Within r²SCAN, F6 Ge1 K2 Zn1 (R-3) is found to have an electrons per atom (filled shells, Ge 4p) of 0.8, a band centre from the valence band top (filled shells, Ge 4p) of -5.37 eV, an electrons per atom (filled shells, F 2p) of 5.7 and a band centre from the valence band top (filled shells, F 2p) of -4.26 eV. Within r2SCAN+U, Cr1 F6 Na3 (P2_1/c) is found to have an electrons per atom (filled shells, Cr 3d) of 3.9, a band centre from the valence band top (filled shells, Cr 3d) of -2.02 eV, an electrons per atom (filled shells, F 2p) of 5.7 and a band centre from the valence band top (filled shells, F 2p) of -3.50 eV. Mg7 N6 Si1 (Ibam) was studied in r²SCAN, where its electrons per atom (filled shells, Si 3p) equals 1.1, its band centre from the valence band top (filled shells, Si 3p) equals -4.44 eV, its electrons per atom (filled shells, N 2p) equals 4.9 and its band centre from the valence band top (filled shells, N 2p) equals -2.19 eV. Pd3 Y1 Zn2 (P6_3/mmc) was studied in r²SCAN, where its electrons per atom (filled shells, Y 4d) equals 2.0, its band centre from the Fermi level (filled shells, Y 4d) equals -2.75 eV, its electrons per atom (filled shells, Pd 4d) equals 9.5, its band centre from the Fermi level (filled shells, Pd 4d) equals -3.28 eV, its electrons per atom (filled shells, Zn 3d) equals 10 and its band centre from the Fermi level (filled shells, Zn 3d) equals -7.36 eV.